Simulation summary

## Li2Cr3PaN6 (space group C2/m)
r²SCAN results
E_form: -1.0 eV/atom

## Fr2LaAgBr6 (space group Fm-3m)
r2SCAN+rVV10 shifted to the HSE06 gap results
E_onset (direct absorption, α = 10/μm): 5.45 eV
absorption coefficient at 589 nm from direct transitions: 0.00 per μm
ideal solar cell efficiency for a 0.5 μm thick absorber with direct absorption only: 0.0 %

## La2CuPN (space group P21/m)
r²SCAN results
stiffness coefficient c46: 0.5 GPa

## CaCuAl4Ge2 (space group R-3m)
GGA-PBEsol results
lowest zone-centre optic mode frequency (negative when imaginary): 82.44 cm-1

## Bi3AlS6 (space group Cmc21)
r2SCAN+rVV10 results
modulus of rigidity: 20.1 GPa
Young's modulus: 54.3 GPa
Poisson's ratio ν: 0.35
D_calc: 5.77 g/cc
bulk modulus −V(∂P/∂V): 59.4 GPa
A^U: 0.39

## K3Ac(BO3)2 (space group P-3m1)
r²SCAN results
principal EFG component V_zz at the O site: -5.61 ×10²¹ V/m²
EFG asymmetry parameter η at the O site: 0.61
O NQCC (absolute value): 3.47 MHz
position of the highest-frequency peak in the oxygen NQR spectrum: 0.980 MHz

## Y6CoZn (space group I4/mmm)
r²SCAN results
average Y Bader charge: 0.64 e
average Co Bader charge: -1.99 e
average Zn Bader charge: -1.85 e

## Hf3Ir2CuAl3 (space group P-62m)
GGA-PBEsol results
V/N: 16 Å³ per atom

## Sb2S3 (space group C2/m), substitutional Al impurity at the Sb site, 4i site at (0.25, 0, 0.68), under the growth conditions most favorable for the defect
r2SCAN+rVV10 with HSE06 band edges results
remark: further charges may be stable
charge-state 0 formation energy (E_F at the VB maximum): 0.86 eV
charge-state -1 formation energy (E_F at the VB maximum): 2.55 eV
charge-state -2 formation energy (E_F at the VB maximum): 3.26 eV

## phosphorene on PtSeTe
HSE06 with r2SCAN's spin-orbit shift results
calculated bandgap of the bottom layer: 1.131 eV
calculated bandgap of the top layer: 1.554 eV

## In2Rh3O8 (space group C2/m)
r²SCAN results
Fermi-level density of states: 0.35 per eV per atom

## Ti2GaN (space group R-3m)
HSE results
Debye temperature Θ_D from the average sound velocity: 627.4 K